DFT results

tetragonal TiV2B2 (P4/mbm) by DFT (r2SCAN) -> V quadrupolar coupling constant CQ (absolute value) 1.03 MHz, highest V NQR frequency 0.217 MHz, electric field gradient Vzz at B 0.30 ×10²¹ V/m², EFG asymmetry parameter η at the B site 0.18, B quadrupolar coupling constant CQ (absolute value) 0.291 MHz, highest B NQR frequency 0.146 MHz
TaSbO5 (C2/c) by DFT (r2SCAN) -> Sb quadrupolar coupling constant CQ (absolute value) 132 MHz, highest Sb NQR frequency 36.0 MHz
V2Ni3B2 (Cmmm) by DFT (r2SCAN) -> B quadrupolar coupling constant CQ (absolute value) 0.073 MHz, highest B NQR frequency 0.040 MHz
monoclinic Sc2Ru2C3 (C2/m) by DFT (r2SCAN) -> Ru quadrupolar coupling constant CQ (absolute value) 63.8 MHz, highest Ru NQR frequency 17.2 MHz
monoclinic SrMgZn (P21/c) by DFT (r2SCAN) -> Mg quadrupolar coupling constant CQ (absolute value) 5.32 MHz, highest Mg NQR frequency 1.44 MHz, electric field gradient Vzz at Zn -2.12 ×10²¹ V/m², EFG asymmetry parameter η at the Zn site 0.85, Zn quadrupolar coupling constant CQ (absolute value) 6.26 MHz, highest Zn NQR frequency 1.70 MHz
HfZrTiNi3PdAs4 (Pm) by DFT (r2SCAN) -> Zr quadrupolar coupling constant CQ (absolute value) 24.0 MHz, highest Zr NQR frequency 6.45 MHz, electric field gradient Vzz at Ti -2.43 ×10²¹ V/m², EFG asymmetry parameter η at the Ti site 0.67, Ti quadrupolar coupling constant CQ (absolute value) 14.5 MHz, highest Ti NQR frequency 2.96 MHz
tetragonal LaMgCuSi2 (I-4m2) by DFT (r2SCAN) -> Mg quadrupolar coupling constant CQ (absolute value) 4.02 MHz, highest Mg NQR frequency 1.21 MHz, electric field gradient Vzz at Cu -0.73 ×10²¹ V/m², EFG asymmetry parameter η at the Cu site 0.00, Cu quadrupolar coupling constant CQ (absolute value) 3.87 MHz, highest Cu NQR frequency 1.94 MHz
monoclinic CeEu2TaO6 (P21/c) by r²SCAN+U -> Ta quadrupolar coupling constant CQ (absolute value) 417 MHz, highest Ta NQR frequency 80.0 MHz
tetragonal CaCo4As2 (P42/mnm) by DFT (r2SCAN) -> Co quadrupolar coupling constant CQ (absolute value) 28.4 MHz, highest Co NQR frequency 6.07 MHz, electric field gradient Vzz at As -7.26 ×10²¹ V/m², EFG asymmetry parameter η at the As site 0.91, As quadrupolar coupling constant CQ (absolute value) 54.6 MHz, highest As NQR frequency 30.8 MHz
tetragonal YPt7Sn2Ge2 (I4/mmm) by DFT (r2SCAN) -> Ge quadrupolar coupling constant CQ (absolute value) 41.8 MHz, highest Ge NQR frequency 6.97 MHz
orthorhombic Sc3MgGa (Cmcm) by DFT (r2SCAN) -> Ga quadrupolar coupling constant CQ (absolute value) 1.96 MHz, highest Ga NQR frequency 0.987 MHz
trigonal CsLi2AcBi2 (P-3m1) by r²SCAN+rVV10 -> Li quadrupolar coupling constant CQ (absolute value) 0.214 MHz, highest Li NQR frequency 0.107 MHz, electric field gradient Vzz at Ac 1.27 ×10²¹ V/m², EFG asymmetry parameter η at the Ac site 0.00, electric field gradient Vzz at Bi 4.76 ×10²¹ V/m², EFG asymmetry parameter η at the Bi site 0.00
monoclinic CsSr(CO3)2 (C2/c) by DFT (r2SCAN) -> Sr quadrupolar coupling constant CQ (absolute value) 22.1 MHz, highest Sr NQR frequency 3.64 MHz, electric field gradient Vzz at C 2.94 ×10²¹ V/m², EFG asymmetry parameter η at the C site 0.11
Ba2MnPtO6 (P-3m1) by r²SCAN+U -> Mn quadrupolar coupling constant CQ (absolute value) 4.36 MHz, highest Mn NQR frequency 1.31 MHz, electric field gradient Vzz at O -10.1 ×10²¹ V/m², EFG asymmetry parameter η at the O site 0.87, O quadrupolar coupling constant CQ (absolute value) 6.28 MHz, highest O NQR frequency 1.70 MHz
CsKGeBr4 (I4mm) by r²SCAN+rVV10 -> K quadrupolar coupling constant CQ (absolute value) 1.38 MHz, highest K NQR frequency 0.692 MHz, electric field gradient Vzz at Ge -0.181 ×10²¹ V/m², EFG asymmetry parameter η at the Ge site 0.00, Ge quadrupolar coupling constant CQ (absolute value) 0.858 MHz, highest Ge NQR frequency 0.143 MHz
tetragonal BaZrSe2S (P4/mmm) by r²SCAN+rVV10 -> S quadrupolar coupling constant CQ (absolute value) 0.620 MHz, highest S NQR frequency 0.310 MHz
ulexite (NaCaB5O6(OH)6·5H2O) by r²SCAN+rVV10 -> Ca quadrupolar coupling constant CQ (absolute value) 1.14 MHz, highest Ca NQR frequency 0.237 MHz
orthorhombic Fe14ZnGe (Cmmm) by DFT (r2SCAN) -> Ge quadrupolar coupling constant CQ (absolute value) 8.59 MHz, highest Ge NQR frequency 1.38 MHz
orthorhombic CaCoB4 (Pbam) by DFT (r2SCAN) -> Co quadrupolar coupling constant CQ (absolute value) 91.7 MHz, highest Co NQR frequency 19.6 MHz
tetragonal ordered ZrGe0.5Si0.5Te (P-4m2) by r²SCAN+rVV10 -> Ge quadrupolar coupling constant CQ (absolute value) 73.0 MHz, highest Ge NQR frequency 12.2 MHz, electric field gradient Vzz at Si -6.52 ×10²¹ V/m², EFG asymmetry parameter η at the Si site 0.00, electric field gradient Vzz at Te -2.11 ×10²¹ V/m², EFG asymmetry parameter η at the Te site 0.18
orthorhombic CaBiCr2O6 (Pmn21) by r²SCAN+U -> Bi quadrupolar coupling constant CQ (absolute value) 144 MHz, highest Bi NQR frequency 23.9 MHz, electric field gradient Vzz at Cr 0.92 ×10²¹ V/m², EFG asymmetry parameter η at the Cr site 0.35, Cr quadrupolar coupling constant CQ (absolute value) 3.35 MHz, highest Cr NQR frequency 1.71 MHz
tetragonal CaCrCuAs2 (I-4m2) by DFT (r2SCAN) -> Cr quadrupolar coupling constant CQ (absolute value) 7.88 MHz, highest Cr NQR frequency 3.94 MHz, electric field gradient Vzz at Cu 2.24 ×10²¹ V/m², EFG asymmetry parameter η at the Cu site 0.00, Cu quadrupolar coupling constant CQ (absolute value) 11.9 MHz, highest Cu NQR frequency 5.96 MHz
trigonal EuRhTeO6 (P-31c) by DFT (r2SCAN) -> O quadrupolar coupling constant CQ (absolute value) 6.75 MHz, highest O NQR frequency 1.87 MHz
trigonal RbBaPuBr6 (P-31c) by r²SCAN+U -> Ba quadrupolar coupling constant CQ (absolute value) 26.8 MHz, highest Ba NQR frequency 13.4 MHz, electric field gradient Vzz at Br 7.91 ×10²¹ V/m², EFG asymmetry parameter η at the Br site 0.84, Br quadrupolar coupling constant CQ (absolute value) 59.0 MHz, highest Br NQR frequency 32.8 MHz
CsKAuP (P21/m) by r²SCAN+rVV10 -> K quadrupolar coupling constant CQ (absolute value) 1.15 MHz, highest K NQR frequency 0.578 MHz, electric field gradient Vzz at P -3.47 ×10²¹ V/m², EFG asymmetry parameter η at the P site 0.31
tetragonal La2ScIr4Ga3 (P-4m2) by DFT (r2SCAN) -> Sc quadrupolar coupling constant CQ (absolute value) 8.38 MHz, highest Sc NQR frequency 1.80 MHz
monoclinic La2Cr2C2N (C2/m) by DFT (r2SCAN) -> Cr quadrupolar coupling constant CQ (absolute value) 12.8 MHz, highest Cr NQR frequency 6.61 MHz, electric field gradient Vzz at C 1.23 ×10²¹ V/m², EFG asymmetry parameter η at the C site 0.81, electric field gradient Vzz at N 1.00 ×10²¹ V/m², EFG asymmetry parameter η at the N site 0.71
trigonal ordered Sr0.5Ca0.5PtGa (P-3m1) by DFT (r2SCAN) -> Ca quadrupolar coupling constant CQ (absolute value) 1.15 MHz, highest Ca NQR frequency 0.247 MHz, electric field gradient Vzz at Ga 14.6 ×10²¹ V/m², EFG asymmetry parameter η at the Ga site 0.00, Ga quadrupolar coupling constant CQ (absolute value) 60.2 MHz, highest Ga NQR frequency 30.1 MHz
trigonal LiMgScBr6 (P-31c) by r²SCAN+rVV10 -> Mg quadrupolar coupling constant CQ (absolute value) 0.038 MHz, highest Mg NQR frequency 0.011 MHz, electric field gradient Vzz at Sc 0.055 ×10²¹ V/m², EFG asymmetry parameter η at the Sc site 0.00, Sc quadrupolar coupling constant CQ (absolute value) 0.293 MHz, highest Sc NQR frequency 0.063 MHz
monoclinic LiEuGdS3 (C2/m) by DFT (r2SCAN) -> Eu quadrupolar coupling constant CQ (absolute value) 121 MHz, highest Eu NQR frequency 35.0 MHz, electric field gradient Vzz at Gd 0.88 ×10²¹ V/m², EFG asymmetry parameter η at the Gd site 0.74, Gd quadrupolar coupling constant CQ (absolute value) 27.2 MHz, highest Gd NQR frequency 14.8 MHz
orthorhombic ZrNiRhPd (Pmmm) by DFT (r2SCAN) -> Pd quadrupolar coupling constant CQ (absolute value) 108 MHz, highest Pd NQR frequency 29.9 MHz
rhombohedral HfHTeBr (R3m) by r²SCAN+rVV10 -> H quadrupolar coupling constant CQ (absolute value) 0.038 MHz, highest H NQR frequency 0.028 MHz, electric field gradient Vzz at Te -3.42 ×10²¹ V/m², EFG asymmetry parameter η at the Te site 0.00, electric field gradient Vzz at Br 5.52 ×10²¹ V/m², EFG asymmetry parameter η at the Br site 0.00